DFT results

- TiZr$_4$Sc (#2): r²SCAN energy above hull 82 meV/atom, cohesive energy 5.18 eV/atom, states at Fermi level 0.80 per eV per atom, unenhanced Sommerfeld coefficient 11.28 mJ/(mol K²), density 5.60 g/cm³
- gamma-molybdenum monocarbide (MoC): r2SCAN, harmonic ratio of the lowest phonon gap's upper edge to its lower (1 if there is no gap) by r2SCAN 1.31, zero-point energy by r2SCAN 81.2 meV per atom, vibrational entropy at 298 K by r2SCAN 26.6 J/(mol K) [expt.: MoC (phase not stated): standard entropy 34.309 J/(mol K) (298 K)]
- TaVP$_2$ (#164): PBEsol+DMFT electronic heat capacity coefficient γ 7.060 mJ/(mol K²)
- TaHo$_3$O$_7$ (#20): r²SCAN isochoric heat capacity (50 K) 44 J/(mol K), isochoric heat capacity (100 K) 101 J/(mol K), isochoric heat capacity (200 K) 177 J/(mol K), isochoric heat capacity (298 K) 217 J/(mol K), isochoric heat capacity (600 K) 256 J/(mol K), isochoric heat capacity (1000 K) 267 J/(mol K)
- nickel(II) telluride (NiTe) (#166): r2SCAN+rVV10 vibrational entropy (50 K) 10.2 J/(mol K), vibrational entropy (100 K) 27.4 J/(mol K), vibrational entropy (200 K) 54.8 J/(mol K), vibrational entropy (298 K) 73.0 J/(mol K), vibrational entropy (600 K) 107.0 J/(mol K), vibrational entropy (1000 K) 132.2 J/(mol K) [expt.: NiTe (NiAs type, P63/mmc): standard entropy 19.13 cal/(mol K) (298 K)]
- NiAg5 (Cmmm): PBEsol+DMFT electronic heat capacity coefficient γ 10.236 mJ/(mol K²)
- Rh4NiSi2 (R-3m), (0001) surface, 13.1 Å film: PBEsol+DMFT electronic heat capacity coefficient γ 28.938 mJ/(mol K²)
- calcite-type aluminum orthoborate (AlBO3): r²SCAN isochoric heat capacity (50 K) 1.5 J/(mol K), isochoric heat capacity (100 K) 12.0 J/(mol K), isochoric heat capacity (200 K) 45.0 J/(mol K), isochoric heat capacity (298 K) 69.0 J/(mol K), isochoric heat capacity (600 K) 102.0 J/(mol K), isochoric heat capacity (1000 K) 115.0 J/(mol K)
- RuYCaSrO$_6$ (#7): r²SCAN vibrational entropy (50 K) 12 J/(mol K), vibrational entropy (100 K) 52 J/(mol K), vibrational entropy (200 K) 140 J/(mol K), vibrational entropy (298 K) 214 J/(mol K), vibrational entropy (600 K) 368 J/(mol K), vibrational entropy (1000 K) 491 J/(mol K)
- amorphous Si$_{0.72}$Y$_{0.28}$O$_{0.709}$N$_{0.768}$: r2SCAN+rVV10 (remark: a learned potential made the glass) vibrational entropy at 300 K 1.71 k_B per atom, zero-point energy 96.0 meV/atom
- rock salt yttrium monosulfide: PBEsol with the coupling to phonons Sommerfeld coefficient γ 3.33 mJ/(mol K²) [expt.: Sommerfeld coefficient 3 mJ/(mol K²) (single crystal, low-temperature specific heat)]
- HfIn$_2$O$_5$ (#63): PET-MAD, harmonic, on a structure that the potential relaxed and DFT didn't ratio of the lowest phonon gap's upper edge to its lower (1 if there is no gap) by a learned potential 1, zero-point energy by a learned potential 61.9 meV per atom, vibrational entropy at 298 K by a learned potential 172.8 J/(mol K)
- amorphous Al70Zr12Ba11Si7 oxide: r2SCAN+rVV10 (remark: a learned potential made the glass) vibrational entropy at 300 K 1.91 k_B per atom, zero-point energy 84.8 meV/atom
- potassium tetrathiovanadate (K3VS4) (#62): r2SCAN+rVV10 isochoric heat capacity (50 K) 68.8 J/(mol K), isochoric heat capacity (100 K) 125.6 J/(mol K), isochoric heat capacity (200 K) 167.2 J/(mol K), isochoric heat capacity (298 K) 181.6 J/(mol K), isochoric heat capacity (600 K) 194.4 J/(mol K), isochoric heat capacity (1000 K) 197.6 J/(mol K)
- Ga$_3$Cu$_2$La$_2$ (#63): r²SCAN energy above hull 86 meV/atom, cohesive energy 3.95 eV/atom, states at Fermi level 0.78 per eV per atom, unenhanced Sommerfeld coefficient 12.88 mJ/(mol K²), density 6.95 g/cm³
- AlPd$_2$Pr (#62): r²SCAN energy above hull 0.0 meV/atom, states at Fermi level 0.48 per eV per atom, unenhanced Sommerfeld coefficient 4.48 mJ/(mol K²), density 8.07 g/cm³
- Y2IrZn16 (R3m): r²SCAN energy above hull 14 meV/atom, cohesive energy 2.35 eV/atom, states at Fermi level 0.40 per eV per atom, unenhanced Sommerfeld coefficient 17.7 mJ/(mol K²), density 8.02 g/cm³, formation energy with spin-orbit coupling -0.305 eV/atom
- Mn$_5$MoTa$_6$ (#65): r²SCAN energy above hull 36 meV/atom, cohesive energy 5.90 eV/atom, states at Fermi level 0.45 per eV per atom, unenhanced Sommerfeld coefficient 12.8 mJ/(mol K²), density 13.84 g/cm³, formation energy with spin-orbit coupling -0.115 eV/atom
- Mn$_2$Sc$_2$Si$_2$C (#12): r²SCAN energy above hull 0.0 meV/atom, cohesive energy 5.11 eV/atom, states at Fermi level 0.37 per eV per atom, unenhanced Sommerfeld coefficient 6.09 mJ/(mol K²), density 4.51 g/cm³
- Au$_8$Ge$_3$Bi$_3$ (#12): r²SCAN energy above hull 79 meV/atom, cohesive energy 3.20 eV/atom, states at Fermi level 0.41 per eV per atom, unenhanced Sommerfeld coefficient 13.4 mJ/(mol K²), density 13.21 g/cm³, formation energy with spin-orbit coupling 0.087 eV/atom
- AgC$_3$N$_2$H$_6$S (#2): r2SCAN+rVV10 isochoric heat capacity (50 K) 46 J/(mol K), isochoric heat capacity (100 K) 81 J/(mol K), isochoric heat capacity (200 K) 117 J/(mol K), isochoric heat capacity (298 K) 144 J/(mol K), isochoric heat capacity (600 K) 207 J/(mol K), isochoric heat capacity (1000 K) 254 J/(mol K)
- Hf2ZnSi2 (C2/m): r²SCAN energy above hull 70 meV/atom, cohesive energy 5.32 eV/atom, states at Fermi level 0.24 per eV per atom, unenhanced Sommerfeld coefficient 2.75 mJ/(mol K²), density 9.75 g/cm³, formation energy with spin-orbit coupling -0.618 eV/atom
- AgNiCaSi$_2$ (#22): PBEsol+DMFT electronic heat capacity coefficient γ 7.085 mJ/(mol K²)
- zircon-type yttrium orthovanadate (YVO4), element: V: r2SCAN+U, harmonic, at constant volume harmonic heat capacity at 298 K by r2SCAN+U 110.4 J/(mol K) [expt.: heat capacity 115 J/(mol K) (zircon, 298 K)]
- Ca4Sb2Te (I-42d): r2SCAN+rVV10 isochoric heat capacity (50 K) 68.6 J/(mol K), isochoric heat capacity (100 K) 128.8 J/(mol K), isochoric heat capacity (200 K) 161.0 J/(mol K), isochoric heat capacity (298 K) 168.0 J/(mol K), isochoric heat capacity (600 K) 172.9 J/(mol K), isochoric heat capacity (1000 K) 174.3 J/(mol K)
- PtAu3, (11-20) film, about 7 Å thick ({110} on the underlying cubic axes), with Pd for the outermost Au: PBEsol+DMFT electronic heat capacity coefficient γ 9.100 mJ/(mol K²)
- Ag2PF6 (C2/c): r²SCAN energy above hull 38 meV/atom, cohesive energy 3.74 eV/atom, states at Fermi level 0.012 per eV per atom, unenhanced Sommerfeld coefficient 0.27 mJ/(mol K²), density 4.93 g/cm³
- amorphous Ge$_5$Te$_{45}$Se$_{50}$: r2SCAN+rVV10 (remark: a learned potential made the glass) vibrational entropy at 300 K 5.72 k_B per atom, zero-point energy 20.7 meV/atom
- Zr$_2$S (#164): r²SCAN lowest optical phonon at the zone centre (negative if imaginary) 125.0 cm⁻¹, mean linear thermal expansion coefficient at 300 K 6.767 10⁻⁶/K, thermal expansion coefficient across the c axis at 300 K 3.985 10⁻⁶/K, thermal expansion coefficient along the c axis at 300 K 12.33 10⁻⁶/K, mean Grüneisen parameter at 300 K 1.371, heat capacity at constant pressure at 300 K 69.48 J/(mol K)
- La2MgRh4Sb3 (P-4m2): r²SCAN energy above hull 4 meV/atom, cohesive energy 4.82 eV/atom, states at Fermi level 0.54 per eV per atom, unenhanced Sommerfeld coefficient 12.8 mJ/(mol K²), density 8.45 g/cm³, formation energy with spin-orbit coupling -0.920 eV/atom
- Al$_2$CuRh (#123): GGA-PBEsol lowest optical phonon at the zone centre (negative if imaginary) 134.6 cm⁻¹, mean linear thermal expansion coefficient at 300 K 12.41 10⁻⁶/K, mean Grüneisen parameter at 300 K 2.128, heat capacity at constant pressure at 300 K 93.44 J/(mol K), entropy at 298.15 K 113.24 J/(mol K)
- SnGaCo (#216): r²SCAN lowest optical phonon at the zone centre (negative if imaginary) 154.0 cm⁻¹, mean linear thermal expansion coefficient at 300 K 12.93 10⁻⁶/K, mean Grüneisen parameter at 300 K 1.959, heat capacity at constant pressure at 300 K 74.40 J/(mol K), entropy at 298.15 K 108.60 J/(mol K)